DFT results

Li in Fm-3m / PET-OMAD-S (machine-learned potential) / average linear thermal expansion coefficient at 300 K: 39.45 10⁻⁶/K / mean Gruneisen parameter ⟨γ⟩ (300 K): 0.856 / heat capacity at 300 K under constant pressure: 23.29 J/(mol K) / entropy S at T = 298.15 K: 26.66 J/(mol K) [measured: Li (Im-3m): linear thermal expansion coefficient = 46 10⁻⁶/K (293 K, recommended value), heat capacity = 24.86 J/(mol K) (298 K), standard entropy = 28 J/(mol K) (298.2 K, heat capacity integration); Li (bcc, Im-3m): Grüneisen parameter = 0.9]